We ran r2SCAN+rVV10 on NiSc₃ in Immm and found that its cell volume V is 158.5 Å³ and its number of formula units Z is 2. We ran GGA-PBEsol on B₄C₅Ta₆Zr in R3̄m and found that its cell volume V (hexagonal axes, Z = 3) is 499.2 Å³. We ran MACE-MPA-0 (machine-learned potential) on TiV₄ in Fmmm and found that its cell volume V is 280.3 Å³ and its number of atoms in the cell is 20. When Mg₂PbSeTe₂ in Imm2 is calculated with r2SCAN meta-GGA, the cell volume V (Z = 2) is 424.4 Å³. When LuS in F4̄3m is calculated with PBE+D3, the cell volume V is 208.1 Å³ and the number of formula units Z is 4. We ran HSE06 hybrid DFT on AuBMg₂S₄ in I4̄2m and found that its cell volume V (Z = 2) is 306.2 Å³. When Bi₂Nb₂O₉Sr in Cmc2₁ is calculated with GGA-PBE, the cell volume V is 808.1 Å³ and the number of formula units Z is 4. We ran HSE06+D3 on inverse spinel NiFe2O4 in Imma (remark: D3 may have made this false) and found that its cell volume V (Z = 4) is 284.8 Å³. When Pb₂S₂SeSr in Immm is calculated with r2SCAN+rVV10, the cell volume V is 331.1 Å³ and the number of formula units Z is 2. We ran r2SCAN+rVV10 on CeO₆Zr₂ in Pmmn and found that its cell volume V (18 atoms) is 213.3 Å³ and its volume per atom is 11.85 Å³. When GeNi₄Si₃ in R3 is calculated with RPBE, the cell volume V (hexagonal axes) is 295.1 Å³, the number of formula units Z is 3 and the volume per atom is 12.30 Å³. When Ag₃F₆Ni in P2₁/c is calculated with r2SCAN+U, the cell volume V (Z = 2) is 267.6 Å³ and the volume per atom is 13.38 Å³.